Computed values

Within r²SCAN, Cu₅Au₂Si [I4/mmm] is found to have an interband ε2 (3 eV) of 9.2 and an interband ε2 (5 eV) of 5.8. Hf₂PtP [P2₁/m] was studied in r²SCAN, where its interband ε2 (0.5 eV) equals 33, its interband ε2 (0.75 eV) equals 39, its interband ε2 (1 eV) equals 31, its interband ε2 (1.25 eV) equals 29, its interband ε2 (1.5 eV) equals 21 and its interband ε2 (2 eV) equals 14. Within r²SCAN, CaLa3Zn2 [P4/mmm] is found to have an interband ε2 (0.5 eV) of 62, an interband ε2 (0.75 eV) of 53, an interband ε2 (1 eV) of 47, an interband ε2 (1.25 eV) of 35, an interband ε2 (1.5 eV) of 32 and an interband ε2 (2 eV) of 16. Within r²SCAN, Ta6W5Mo [Immm] is found to have an interband ε2 (0.5 eV) of 24, an interband ε2 (0.75 eV) of 21, an interband ε2 (1 eV) of 22, an interband ε2 (1.25 eV) of 22, an interband ε2 (1.5 eV) of 23 and an interband ε2 (2 eV) of 14. Within r²SCAN, SrAu₂Ga₃ [C2/m] is found to have an interband ε2 (3 eV) of 9.3 and an interband ε2 (5 eV) of 4.7. La₂CuAg [Pmc2₁] was studied in r²SCAN, where its interband ε2 (0.5 eV) equals 75, its interband ε2 (0.75 eV) equals 60, its interband ε2 (1 eV) equals 46, its interband ε2 (1.25 eV) equals 40, its interband ε2 (1.5 eV) equals 27 and its interband ε2 (2 eV) equals 12. Within r²SCAN, Ag₅Au₅Zn₂ [C2/m] is found to have an interband ε2 (3 eV) of 5.2 and an interband ε2 (5 eV) of 4.1. Within r²SCAN, MgNbFe₄ [F4̄3m] is found to have an interband ε2 (3 eV) of 19 and an interband ε2 (5 eV) of 8.9. Within r²SCAN, Rh5ZnGa4 [P4/mmm] is found to have an interband ε2 (0.5 eV) of 20, an interband ε2 (0.75 eV) of 16, an interband ε2 (1 eV) of 20, an interband ε2 (1.25 eV) of 22, an interband ε2 (1.5 eV) of 20 and an interband ε2 (2 eV) of 16. Sc₂RuAl [P4/mmm] was studied in r²SCAN, where its interband ε2 (0.5 eV) equals 17, its interband ε2 (0.75 eV) equals 17, its interband ε2 (1 eV) equals 17, its interband ε2 (1.25 eV) equals 18, its interband ε2 (1.5 eV) equals 16 and its interband ε2 (2 eV) equals 25. Co₂FeSi [P4/mmm] was studied in r²SCAN, where its interband ε2 (0.5 eV) equals 18, its interband ε2 (0.75 eV) equals 17, its interband ε2 (1 eV) equals 14, its interband ε2 (1.25 eV) equals 18, its interband ε2 (1.5 eV) equals 16 and its interband ε2 (2 eV) equals 19. ZrTiCS [P6₃mc] was studied in r²SCAN, where its interband ε2 (0.5 eV) equals 52, its interband ε2 (0.75 eV) equals 47, its interband ε2 (1 eV) equals 35, its interband ε2 (1.25 eV) equals 28, its interband ε2 (1.5 eV) equals 17 and its interband ε2 (2 eV) equals 11. Pt₅Zn₄Al [P4/mmm] was studied in r²SCAN, where its interband ε2 (0.5 eV) equals 29, its interband ε2 (0.75 eV) equals 16, its interband ε2 (1 eV) equals 14, its interband ε2 (1.25 eV) equals 17, its interband ε2 (1.5 eV) equals 14 and its interband ε2 (2 eV) equals 12. Within r²SCAN, Nd₂InGe₂ [P4/mbm] is found to have an interband ε2 (3 eV) of 19 and an interband ε2 (5 eV) of 8.1. Within r²SCAN, NiZnBi [P21/m] is found to have an interband ε2 (3 eV) of 18 and an interband ε2 (5 eV) of 7.7. BaIrCuZn [R3m] was studied in r²SCAN, where its interband ε2 (3 eV) equals 7.6 and its interband ε2 (5 eV) equals 3.4.